Calculated properties

When CsNa(NH2)2 (P3221) is calculated with DFT-r2SCAN, the distance to the convex hull is 0.0 meV/atom, the atomisation energy per atom is 3.00 eV atom⁻¹ and the density is 2.74 g/cm^3.
When Pr2TiO5 (praseodymium titanium oxide) (Pnma) is calculated with DFT-r2SCAN, the ΔEf is -3.59 eV atom⁻¹.
We ran r²SCAN+rVV10 on Ag4Sn3Te8 (silver tin telluride) (R-3m) and found that its Te 5s-band center vs. EF (occupied states) is -11.31 eV, its electron occupation of the 5p subshell per tellurium atom is 4.4 and its Te 5p-band center vs. EF (occupied states) is -2.72 eV.
When YAg3S3 (R-3) is calculated with DFT-r2SCAN, the calculated min. direct gap is 1.71 eV.
We ran r²SCAN+rVV10 on Tl3Zn2Cl2F5 (I4/mmm) and found that its mean Bader basin volume V_Bader of Tl is 25.3 Å3, its mean Bader basin volume V_Bader of Zn is 9.1 Å3, its mean Bader basin volume V_Bader of Cl is 26.9 Å3 and its mean Bader basin volume V_Bader of F is 12.7 Å3.
We ran DFT-r2SCAN on the Ba_K defect in Rb2KNbO4 (rubidium potassium niobium oxide) (I-42m) (1 in every 4 substituted) and found that its a-axis lattice constant is 5.653 Å, its c-axis lattice parameter is 11.91 Å, its average bond length at the dopant site (4 nearest neighbors) is 2.640 Å and its ΔV/V (per-atom volumes) is 1.345 %.
When the 193Ir nuclear gamma resonance (NGR) spectrum of IrAsO4 (I41md) is calculated with DFT-r2SCAN, the Ir isomer shift δ (vs. Ir metal) is -1.79 mm/s.
When BaAg6O4 (barium silver oxide) (Pnna) is calculated with DFT-r2SCAN, the mean force-constant self-term for Ag is 117 N/m, the mean force-constant self-term for Ba is 95 N/m and the mean force-constant self-term for O is 147 N/m.